First-principles data

Within r²SCAN+rVV10, RbTbZnTe3 [Cmcm] is found to have a Rb phonon band center of 68 cm^-1, a Tb phonon band center of 93 cm^-1, a Zn phonon band center of 127 cm^-1 and a Te phonon band center of 100 cm^-1. Ba3Mg2Cu2P4 [P-3m1] was studied in r2SCAN meta-GGA, where its Ba phonon band center equals 89 cm^-1, its Mg phonon band center equals 250 cm^-1, its Cu phonon band center equals 115 cm^-1 and its P phonon band center equals 226 cm^-1. CsUO$_2$(NO$_3$)$_3$ [R$\bar{3}$c] was studied in r2SCAN meta-GGA, where its Cs phonon band center equals 55 cm^-1, its U phonon band center equals 135 cm^-1, its N phonon band center equals 926 cm^-1 and its O phonon band center equals 460 cm^-1. AgPN2 [I-42d] was studied in r2SCAN meta-GGA, where its Ag phonon band center equals 98 cm^-1, its P phonon band center equals 549 cm^-1 and its N phonon band center equals 619 cm^-1. Be$_2$(AsO$_4$)(OH)·2H$_2$O [P2$_1$/c] was studied in r²SCAN+rVV10, where its Be phonon band center equals 679 cm^-1, its H phonon band center equals 1673 cm^-1, its As phonon band center equals 336 cm^-1 and its O phonon band center equals 480 cm^-1. the manganese indium carbide Mn$_3$InC [Pm$\bar{3}$m] was studied in r2SCAN meta-GGA, where its Mn phonon band center equals 194 cm^-1, its In phonon band center equals 123 cm^-1 and its C phonon band center equals 540 cm^-1. tetragonal DyCo₂B₂ [I4/mmm, no. 139] was studied in r2SCAN meta-GGA, where its Dy phonon band center equals 112 cm^-1, its Co phonon band center equals 274 cm^-1 and its B phonon band center equals 528 cm^-1. the potassium cadmium gold sulfide K$_2$CdAu$_4$S$_4$ [Ibam] was studied in r2SCAN meta-GGA, where its K phonon band center equals 98 cm^-1, its Cd phonon band center equals 90 cm^-1, its Au phonon band center equals 71 cm^-1 and its S phonon band center equals 266 cm^-1. Al$_4$GeS$_7$ [Pmn2$_1$] was studied in r2SCAN meta-GGA, where its Al phonon band center equals 328 cm^-1, its Ge phonon band center equals 124 cm^-1 and its S phonon band center equals 242 cm^-1. spinel MgCo$_2$O$_4$ was studied in r²SCAN+U, where its Mg phonon band center equals 366 cm^-1, its Co phonon band center equals 356 cm^-1 and its O phonon band center equals 534 cm^-1. Within r²SCAN+rVV10, Fr$_2$NaCmBr$_6$ [Fm$\bar{3}$m] is found to have a Fr phonon band center of 32 cm^-1, a Na phonon band center of 168 cm^-1, a Cm-projected mean phonon frequency of 86 cm^-1 and a Br phonon band center of 83 cm^-1. Within r²SCAN+rVV10, C$_{10}$H$_{16}$CdN$_6$NiO$_2$ [C2/c] is found to have a Cd phonon band center of 109 cm^-1, a Ni phonon band center of 267 cm^-1, a C phonon band center of 779 cm^-1, an O phonon band center of 541 cm^-1, a N phonon band center of 560 cm^-1 and a H phonon band center of 1712 cm^-1. Within r2SCAN meta-GGA, the chromium nitride CrN$_2$ [P$\bar{6}$m2] is found to have a Cr phonon band center of 414 cm^-1 and a N phonon band center of 701 cm^-1. orthorhombic PbBr$_2$ was studied in r²SCAN+rVV10, where its Pb phonon band center equals 54 cm^-1 and its Br phonon band center equals 95 cm^-1. Cs6Cr2O7 [P21/c] was studied in r²SCAN+U, where its Cs phonon band center equals 67 cm^-1, its Cr phonon band center equals 332 cm^-1 and its O phonon band center equals 337 cm^-1. Within r2SCAN meta-GGA, K3Eu(PO4)2 [P21/m] is found to have a K phonon band center of 138 cm^-1, a Eu phonon band center of 129 cm^-1, a P phonon band center of 633 cm^-1 and an O phonon band center of 470 cm^-1. sulvanite-type Cu$_3$TaS$_4$ [P$\bar{4}$3m] was studied in r2SCAN meta-GGA, where its Cu phonon band center equals 127 cm^-1, its Ta phonon band center equals 165 cm^-1 and its S phonon band center equals 274 cm^-1. Cs$_2$UO$_2$Se$_2$ [C2/m] was studied in r²SCAN+rVV10, where its Cs phonon band center equals 63 cm^-1, its U phonon band center equals 131 cm^-1, its O phonon band center equals 395 cm^-1 and its Se phonon band center equals 119 cm^-1. the palladium indium selenide Pd$_8$In$_2$Se [P4/mmm] was studied in r2SCAN meta-GGA, where its Pd phonon band center equals 128 cm^-1, its In phonon band center equals 125 cm^-1 and its Se phonon band center equals 160 cm^-1. AuCrTe4 [P2/m] was studied in r²SCAN+rVV10, where its Au phonon band center equals 96 cm^-1, its Cr phonon band center equals 205 cm^-1 and its Te phonon band center equals 108 cm^-1. Within r²SCAN+rVV10, In$_3$TeSe$_3$ [R$\bar{3}$] is found to have a phonon band centre of 116 cm^-1, a T$_D$ derived from the average phonon frequency of 223 K, a max. phononic bandgap width of 34 cm^-1, a zero-point vibrational energy (ZPVE) of 21.6 meV atom⁻¹ and a mass-specific isochoric heat capacity at 298 K of 0.238 kJ/(kg K). Within r2SCAN meta-GGA, Cu$_2$Si$_2$As$_3$P [C2] is found to have a Cu phonon band center of 158 cm^-1, a Si phonon band center of 315 cm^-1, an As phonon band center of 170 cm^-1 and a P phonon band center of 294 cm^-1. Within r²SCAN+rVV10, CrPSe$_3$S [C2/m] is found to have a Cr phonon band center of 226 cm^-1, a P phonon band center of 371 cm^-1, a Se phonon band center of 148 cm^-1 and a S phonon band center of 253 cm^-1. TlBe$_2$(BO$_3$)F$_2$ [R32] was studied in r2SCAN meta-GGA, where its Tl phonon band center equals 44 cm^-1, its Be phonon band center equals 699 cm^-1, its B phonon band center equals 936 cm^-1, its O phonon band center equals 572 cm^-1 and its F phonon band center equals 258 cm^-1. Within r2SCAN meta-GGA, Sm3Sb5O12 [I-43m] is found to have a Sm phonon band center of 138 cm^-1, a Sb phonon band center of 166 cm^-1 and an O phonon band center of 401 cm^-1. diaspore (AlO(OH)) [Pnma] was studied in r2SCAN meta-GGA, where its Al phonon band center equals 430 cm^-1, its O phonon band center equals 529 cm^-1 and its H phonon band center equals 1699 cm^-1. Within r²SCAN+U, the nickel cobalt fluoride Ni$_3$CoF$_8$ [C222] is found to have a Ni phonon band center of 228 cm^-1, a Co phonon band center of 221 cm^-1 and a F phonon band center of 312 cm^-1. Within r2SCAN meta-GGA, TbOCl [P4/nmm] is found to have a Tb phonon band center of 134 cm^-1, an O phonon band center of 449 cm^-1 and a Cl phonon band center of 168 cm^-1. Zn$_2$(TeO$_3$)F$_2$ [Pnma] was studied in r2SCAN meta-GGA, where its Zn phonon band center equals 176 cm^-1, its Te phonon band center equals 190 cm^-1, its O phonon band center equals 439 cm^-1 and its F phonon band center equals 255 cm^-1. Within r²SCAN+U, MnGa2WO8 [Cmmm] is found to have a Mn phonon band center of 328 cm^-1, a Ga phonon band center of 223 cm^-1, a W phonon band center of 182 cm^-1 and an O phonon band center of 480 cm^-1. Within r2SCAN meta-GGA, the titanium manganese iridium silicide TiMnIrSi [F$\bar{4}$3m] is found to have a Ti phonon band center of 293 cm^-1, a Mn phonon band center of 254 cm^-1, an Ir phonon band center of 148 cm^-1 and a Si phonon band center of 309 cm^-1. the calcium indium niobium oxide Ca$_2$InNbO$_6$ [P2$_1$/c] was studied in r2SCAN meta-GGA, where its Ca phonon band center equals 208 cm^-1, its In phonon band center equals 181 cm^-1, its Nb phonon band center equals 253 cm^-1 and its O phonon band center equals 406 cm^-1.